Simulation summary

MgHgO2 (R-3m) by DFT (LDA) -> lowest zone-center optical phonon frequency (negative if imaginary) 138.0 cm^-1
HfTi2Sn (Pmmm) by PET-MAD-S 1.6 (machine-learned potential) -> lowest zone-center optical phonon frequency (negative if imaginary) 98.10 cm^-1
CsNaHgS$_2$ (I$\bar{4}$m2) by LDA+U -> lowest zone-center optical phonon frequency (negative if imaginary) 47.35 cm^-1
Pb$_4$SnTe$_5$ (I4/mmm) by MACE-MPA-0 (machine-learned potential) -> lowest zone-center optical phonon frequency (negative if imaginary) -40.91 cm^-1
ZrIn$_3$ (I4/mmm), +2.4% (001) biaxial strain by HSEsol -> lowest zone-center optical phonon frequency (negative if imaginary) 78.35 cm^-1
InAlSe$_3$ (C2/m), at 1.5 gigapascals by HSE06+D3(BJ) -> lowest zone-center optical phonon frequency (negative if imaginary) 41.99 cm^-1
SnHfO$_4$ (Pmmm), constrained to the SnGeO$_4$ lattice by MACE-MPA-0+D3(BJ) (machine-learned potential) -> lowest zone-center optical phonon frequency (negative if imaginary) -144.9 cm^-1
Sc$_2$GaN$_3$ (I4/mmm) by DFT-PBEsol -> lowest zone-center optical phonon frequency (negative if imaginary) 61.25 cm^-1
NbWRu6Si4 (I4/mmm) by PET-OMAD-S (machine-learned potential) -> lowest zone-center optical phonon frequency (negative if imaginary) 74.22 cm^-1
Hf$_2$RhPt$_3$ (P4mm) by DFT-r2SCAN -> lowest zone-center optical phonon frequency (negative if imaginary) 61.04 cm^-1
CsCl-type CoSi (Pm$\bar{3}$m), +6.75% [001]/[110] shear strain by DFT-PBEsol -> lowest zone-center optical phonon frequency (negative if imaginary) 207.1 cm^-1
ordered Mg$_{0.5}$Zn$_{0.5}$Se (R3m) by GAM -> lowest zone-center optical phonon frequency (negative if imaginary) 69.26 cm^-1
PNO (I212121), +1.6% uniaxial strain along [100] by DFT-r2SCAN -> lowest zone-center optical phonon frequency (negative if imaginary) 223.4 cm^-1, average ε$_∞$ 3.021, directionally averaged long-wavelength refractive index 1.738
MnCo5 (P-62m) by DFT-HSE06 (remark: doubtful: it relaxed to a cell whose proportions differ from the given one's by over 8%) -> lowest zone-center optical phonon frequency (negative if imaginary) -479.3 cm^-1
KSbSe$_2$ (C2/c) by DFT-r2SCAN -> lowest zone-center optical phonon frequency (negative if imaginary) 40.57 cm^-1, mean phonon thermal conductivity κ$_{ph}$ at a temperature of 300 K 0.932 W m⁻¹ K⁻¹, orientation-averaged phonon thermal conductivity at 300 K for isotopically pure material 0.937 W m⁻¹ K⁻¹
Cu$_2$HgSnS$_4$ (I$\bar{4}$2m) by DFT-r2SCAN -> lowest zone-center optical phonon frequency (negative if imaginary) 44.48 cm^-1
Ta$_2$Co (I4/mcm) by DFT-r2SCAN -> lowest zone-center optical phonon frequency (negative if imaginary) 90.02 cm^-1
In$_2$AlAs$_3$ (Imm2) by DFT-PBEsol -> lowest zone-center optical phonon frequency (negative if imaginary) 52.42 cm^-1, mean phonon thermal conductivity κ$_{ph}$ at a temperature of 300 K 15.22 W m⁻¹ K⁻¹, orientation-averaged phonon thermal conductivity at 300 K for isotopically pure material 15.23 W m⁻¹ K⁻¹
Ag$_2$CdSnSe$_4$ (I$\bar{4}$2m), +4.5% (110) biaxial strain by PET-OMat-S (machine-learned potential) -> lowest zone-center optical phonon frequency (negative if imaginary) 32.46 cm^-1
Au3TaSe4 (P-43m) by DFT (LDA) -> lowest zone-center optical phonon frequency (negative if imaginary) 33.55 cm^-1
KHBr2 (C2/c) by DFT-PBEsol -> lowest zone-center optical phonon frequency (negative if imaginary) 20.18 cm^-1, average ε$_∞$ 2.693, directionally averaged long-wavelength refractive index 1.641
MgCu$_2$SiSe$_3$Te (Cm) by N12 -> lowest zone-center optical phonon frequency (negative if imaginary) 51.76 cm^-1
Ta2Si (I4/mcm), +3% biaxial strain in the (001) plane, other dimensions held by DFT-PBEsol -> lowest zone-center optical phonon frequency (negative if imaginary) 101.3 cm^-1
MgTaRh$_2$ (I4/mmm) by DFT-PBEsol -> lowest zone-center optical phonon frequency (negative if imaginary) 131.8 cm^-1
ZrS$_2$ (P6$_3$mc), -1.5% (0001) biaxial strain by BEEF-vdW -> lowest zone-center optical phonon frequency (negative if imaginary) 14.38 cm^-1
Zn3SSeTe (Cm, monoclinic), +2.25% shear strain between [001] and [010] by DFT-r2SCAN -> lowest zone-center optical phonon frequency (negative if imaginary) 63.25 cm^-1, average ε$_∞$ 6.640, directionally averaged long-wavelength refractive index 2.577
Mn$_4$Pd$_3$Pt (P4/mmm) by DFT-PBEsol (remark: not the ground state) -> lowest zone-center optical phonon frequency (negative if imaginary) 66.97 cm^-1
FeCo$_2$Pt$_5$Ni$_2$ (P2/m) by DFT-r2SCAN -> lowest zone-center optical phonon frequency (negative if imaginary) 47.10 cm^-1
MgSe (P3m1) by DFT-r2SCAN -> lowest zone-center optical phonon frequency (negative if imaginary) 32.94 cm^-1, average ε$_∞$ 4.238, directionally averaged long-wavelength refractive index 2.058, Δn (n$_e$ − n$_o$) 0.015 [observed: MgSe (rock salt, Fm-3m): refractive index = 2.44 (at 589 nm); MgSe (rock-salt, Fm-3m): electronic permittivity = 5.95]
N (P6$_3$/mmc), +4.5% uniaxial deformation along [11$\bar{2}$0], cell otherwise fixed by DFT (LDA) -> lowest zone-center optical phonon frequency (negative if imaginary) -66.75 cm^-1
Ni$_3$Sn (I4/mmm) by DFT-r2SCAN -> lowest zone-center optical phonon frequency (negative if imaginary) 160.1 cm^-1
HfNb$_2$VC$_4$ (I4/mmm) by PET-MAD-S 1.6 (machine-learned potential) -> lowest zone-center optical phonon frequency (negative if imaginary) 159.1 cm^-1